Calculated properties

Sn6Si3Ge in Cm by DFT (r2SCAN) -> volume of the unit cell 573.7 Å³, number of formula units Z 2
γ′-Ni₃Al in Pm3̄m, #221 by OFR2 -> volume of the unit cell 43.51 Å³, number of formula units Z 1
perovskite NaMgF₃ in Pnma, #62 by SevenNet-l3i5 (machine-learned potential) -> volume of the unit cell 233.9 Å³, number of formula units Z 4, volume per atom 11.70 Å³
Ti₂W₈Fe₅ in P4₂/mnm, #136 by DFT (r2SCAN) -> volume of the unit cell (Z = 2) 434.7 Å³
KHgBr in P4/nmm, #129 by hybrid DFT (HSE06) -> volume of the unit cell 308.5 Å³, number of formula units Z 2
Cd12Si23C23 in P3m1 by DFT-PBEsol -> volume of the unit cell (Z = 1) 725.0 Å³
LaCu₂Si₂ in I4/mmm, #139 by DFT-PBE -> volume of the unit cell (Z = 2) 172.5 Å³
V₃Cr₄W in Im3̄m, #229 by DFT-PBEsol -> volume of the unit cell 198.6 Å³, number of atoms in the cell 16
MgZnSn₂O₆ in R3, #146 by DFT-PBEsol -> volume of the unit cell (hexagonal axes, 30 atoms) 341.5 Å³, volume per atom 11.38 Å³
moncheite (PtTe₂) by SevenNet-0 (machine-learned potential) -> volume of the unit cell (3 atoms) 79.12 Å³, volume per atom 26.37 Å³
KTl₃U₂Te₆ in C2/m, #12 by r2SCAN+rVV10 -> volume of the unit cell (24 atoms) 871.0 Å³
NiCr₂Se₄ in C2/m, #12 by r2SCAN+rVV10 -> volume of the unit cell 258.3 Å³, number of formula units Z 2
Y5GaS4 in I4/m by DFT (r2SCAN) -> volume of the unit cell 443.0 Å³, number of atoms in the cell 20
NaDyPt4 in F-43m by DFT-PBE -> volume of the unit cell 442.8 Å³, number of formula units Z 4, volume per atom 18.45 Å³
Ba₇Bi₇O₁₈ in R3̄, #148 by r2SCAN+U -> volume of the unit cell (hexagonal axes, 192 atoms) 3575 Å³, volume per atom 18.62 Å³
InGaV₂O₈ in P2, #3 by DFT (r2SCAN) -> volume of the unit cell 124.4 Å³, number of formula units Z 1
CeRhIrGe₂ in P4/nmm, #129 by DFT (r2SCAN) -> volume of the unit cell (10 atoms) 182.7 Å³
In₂TeSe in P4mm, #99 by DFT (r2SCAN) -> volume of the unit cell 113.2 Å³, number of formula units Z 1
Co₂Ni₅Ga₄Sb₄ in R3m, #160 by r2SCAN+rVV10 -> volume of the unit cell (hexagonal axes) 672.3 Å³, number of formula units Z 3
CuPdF₆ in R3̄, #148 by DFT (r2SCAN) -> volume of the unit cell (hexagonal axes, 24 atoms) 285.8 Å³
AlI₃O₉ in P6₃, #173 by SevenNet-0 (machine-learned potential) -> volume of the unit cell (Z = 2) 384.6 Å³, volume per atom 14.79 Å³
Y₃NiCd₂ in P3̄m1, #164 by MACE-MPA-0 (machine-learned potential) -> volume of the unit cell (Z = 1) 144.3 Å³, volume per atom 24.05 Å³
Rb₂MgGaSb₂ in Ibam, #72 by r2SCAN+rVV10 -> volume of the unit cell (24 atoms) 798.7 Å³
PtCu₂Ga in P4/mmm, #123 by MACE-MPA-0 (machine-learned potential) -> volume of the unit cell 54.09 Å³, number of atoms in the cell 4, volume per atom 13.52 Å³